First-principles data

* WFeCs<sub>3</sub>O<sub>5</sub> in Cmc2<sub>1</sub>, No. 36: r2SCAN+U cell volume V 1057 Å³, number of formula units Z 4, volume per atom 26.42 Å³
* PtHfSSe<sub>3</sub> in Pm, No. 6: optB88-vdW cell volume V (6 atoms) 138.6 Å³, volume per atom 23.09 Å³
* Rh<sub>3</sub>V<sub>2</sub> in Immm, No. 71: r2SCAN+SOC cell volume V (10 atoms) 135.4 Å³, volume per atom 13.54 Å³
* Bi<sub>2</sub>Sr<sub>4</sub>O in I4mm, No. 107: TM cell volume V (Z = 2) 437.5 Å³
* CuSr<sub>2</sub>O<sub>4</sub> in I4/mmm, No. 139: TM cell volume V 183.5 Å³, number of atoms in the cell 14
* InSc<sub>3</sub>N<sub>4</sub> in Pm-3m, No. 221: GGA-PBE cell volume V 95.55 Å³, number of formula units Z 1
* Pb7Sn3 in C2/m: HSE cell volume V (Z = 2) 598.2 Å³
* Ti<sub>3</sub>ZrTe<sub>8</sub> in R-3m, No. 166: r2SCAN+D3(BJ) cell volume V (hexagonal axes) 1044 Å³, number of formula units Z 3, volume per atom 29.00 Å³
* rhombohedral BiI<sub>3</sub> in R-3, No. 148: SCAN cell volume V (hexagonal axes) 1088 Å³, number of atoms in the cell 24
* SnCuInAg in Pm, No. 6: PET-OMat-S (machine-learned potential) cell volume V (Z = 2) 168.5 Å³
* CuNiH<sub>6</sub> in R-3, No. 148: GGA-PBEsol cell volume V (hexagonal axes) 153.3 Å³, number of atoms in the cell 24
* LuLiSTe in R-3m: r²SCAN cell volume V (hexagonal axes, Z = 6) 577.4 Å³, volume per atom 24.06 Å³
* PtPdGeSi in Pm, No. 6: GGA-PBEsol cell volume V (8 atoms) 123.2 Å³
* In3Al3As2Sb4 in P3m1: r²SCAN cell volume V 360.9 Å³, number of formula units Z 1
* AlGaO<sub>3</sub> in R3c, No. 161: GGA-PBE cell volume V (hexagonal axes, 30 atoms) 281.5 Å³
* Li<sub>3</sub>NaRbBr<sub>5</sub> in P2<sub>1</sub>, No. 4: GGA-PBE cell volume V (20 atoms) 636.2 Å³
* CuZnPtFe in I-4m2, No. 119: MACE-MPA-0 (machine-learned potential) cell volume V (Z = 2) 108.4 Å³
* MgGeNAs in P3m1, No. 156: GGA-PBE cell volume V 74.35 Å³, number of formula units Z 1
* CaSi<sub>4</sub>C<sub>4</sub> in R-3m, No. 166: r²SCAN cell volume V (hexagonal axes, 27 atoms) 313.5 Å³
* SnKCl<sub>3</sub> in P2<sub>1</sub>/m, No. 11: r2SCAN+rVV10 cell volume V 296.9 Å³, number of formula units Z 2
* InYBi<sub>2</sub>O<sub>6</sub> in Pc, No. 7: MACE-MPA-0 (machine-learned potential) cell volume V 303.8 Å³, number of atoms in the cell 20, volume per atom 15.19 Å³
* Be<sub>3</sub>Hf<sub>2</sub>Ca in R-3m, No. 166: r²SCAN cell volume V (hexagonal axes) 670.0 Å³, number of atoms in the cell 36
* L12 Pt<sub>3</sub>Ag: PET-OMAD-S (machine-learned potential) cell volume V 61.01 Å³, number of formula units Z 1
* Zn<sub>2</sub>CdMg<sub>3</sub>O<sub>6</sub> in Cm, No. 8: MACE-MPA-0 (machine-learned potential) cell volume V 310.3 Å³, number of atoms in the cell 24
* Sc<sub>2</sub>CaO<sub>4</sub> in Cmcm, No. 63: GGA-PBEsol cell volume V (Z = 4) 326.2 Å³
* Ir<sub>3</sub>LaSi<sub>2</sub> in P6/mmm, No. 191: PBE+rVV10L cell volume V 101.6 Å³, number of atoms in the cell 6, volume per atom 16.94 Å³
* Hf<sub>2</sub>ZnO<sub>5</sub> in Cc, No. 9: r²SCAN cell volume V (160 atoms) 1832 Å³
* TaSi<sub>2</sub> in Cmcm, No. 63: r²SCAN cell volume V 179.1 Å³, number of formula units Z 4
* ZnAl<sub>2</sub>Ga<sub>2</sub>RuSc<sub>3</sub> in Amm2, No. 38: HSE cell volume V 317.4 Å³, number of formula units Z 2
* Fe<sub>5</sub>W<sub>3</sub> in P4/mmm, No. 123: MACE-MPA-0 (machine-learned potential) cell volume V 103.7 Å³, number of atoms in the cell 8
* PbAg<sub>6</sub>Mg<sub>5</sub> in C2/m, No. 12: HSE cell volume V 461.9 Å³, number of atoms in the cell 24
* D022-MgAl3 in I4/mmm: GGA-PBEsol cell volume V (Z = 2) 139.7 Å³